First-principles data

## Co2ZnAl (Fm-3m)
r2SCAN meta-GGA results
imaginary part of the interband dielectric function at 0.5 eV: 42
imaginary part of the interband dielectric function at 0.75 eV: 35
imaginary part of the interband dielectric function at 1 eV: 30
imaginary part of the interband dielectric function at 1.25 eV: 30
imaginary part of the interband dielectric function at 1.5 eV: 23
imaginary part of the interband dielectric function at 2 eV: 16

## Pt2PdSb (P4/mmm)
r2SCAN meta-GGA results
reflectance at 450 nm: 59 %
reflectance at 550 nm: 63 %
reflectance at 633 nm: 58 %
reflectance at 650 nm: 56 %

## Ba2Pt2Al (C2/c)
r2SCAN meta-GGA results
magnitude of e²qQ/h at the Al site: 5.04 MHz
maximum aluminum nuclear quadrupole resonance (NQR) frequency: 1.41 MHz

## LaCoN (P42/mmc)
r2SCAN meta-GGA results
imaginary part of the interband dielectric function at 0.5 eV: 19
imaginary part of the interband dielectric function at 0.75 eV: 35
imaginary part of the interband dielectric function at 1 eV: 17
imaginary part of the interband dielectric function at 1.25 eV: 21
imaginary part of the interband dielectric function at 1.5 eV: 19
imaginary part of the interband dielectric function at 2 eV: 11

## Y6PdS4 (Cmcm)
r2SCAN meta-GGA results
PDOS(EF) of yttrium 4d orbitals per eV per atom of Y: 0.67
PDOS(EF) of palladium 4d orbitals per eV per atom of Pd: 0.14
PDOS(EF) of sulfur 3p orbitals per eV per atom of S: 0.075

## C13H10CuN2O6 (P-1)
r²SCAN+rVV10 results
effective density of states in the valence band at room temperature: 5.1e+20 per cm³
separation of the two highest valence bands in the VBM spin channel: 0.00 eV
absolute VBM↑–VBM↓ separation: 0.38 eV

## Pt5AuZn4 (P4/mmm)
r2SCAN meta-GGA results
computed band gap in the presence of spin-orbit coupling: 0.00 eV

## NaPbPdF6 (P4_2nm)
r2SCAN meta-GGA results
NN Pd–F separation: 1.94 Å
NN Na–F separation: 2.28 Å
NN Pb–F separation: 2.37 Å